compound	space group	case	functional	remark	result	measured
bixbyite yttrium(III) oxide	-	Hf-Si pair (Hf_Y–Si_Y)	DFT-r2SCAN	-	(2+/3+) thermodynamic transition level above the valence band edge -0.15 eV; (0/2+) thermodynamic transition level above the valence band edge 3.61 eV; (1-/0) thermodynamic transition level above the valence band edge 4.27 eV; (2-/1-) thermodynamic transition level above the valence band edge 4.73 eV	-
BaTi2O5 (BT2)	C2, monoclinic	-	DFT-r2SCAN	-	volumetric mass density 5.09 g/cm³; decomposition energy (negative if stable) 5 meV per atom; E_coh per atom 6.59 eV atom⁻¹	density 5.2 g/cm³ (monoclinic, single crystal)
RhPdCo2O6	R3, rhombohedral	-	r2SCAN+U and HSE06	signs depend on the cell's orientation	piezoelectric strain tensor component d11 -1.7 pC/N; piezoelectric strain tensor component d14 -1.3 pC/N; piezoelectric strain tensor component d15 -2.2 pC/N; piezoelectric strain tensor component d22 -0.3 pC/N; piezoelectric strain tensor component d31 -1.0 pC/N; piezoelectric strain tensor component d33 1.5 pC/N	-
NiLaBN	P4/nmm, tetragonal	-	DFT-r2SCAN	-	nearest-neighbour bond length d(B–N) 1.45 Å; nearest-neighbour bond length d(Ni–B) 2.14 Å; nearest-neighbour bond length d(La–N) 2.54 Å	-
VHCl4	C2/c, monoclinic	-	r2SCAN+U+rVV10	-	mean atomic volume 23.9 Å³/atom	-
Ir2MgO6	P42/mnm, tetragonal	-	DFT-r2SCAN	-	magnetization M 0.00 Bohr magnetons per atom	-
rhombohedral barium titanium oxide	-	K substituting for Ba	DD-RSH-CAM	-	(1-/0) thermodynamic transition level above the valence band edge 1.33 eV; (1-/0) thermodynamic transition level below the conduction band edge 3.89 eV	-
BaPbF6 (barium hexafluoroplumbate(IV))	R-3, rhombohedral	-	MGGAC	-	calculated direct band gap 4.544 eV	-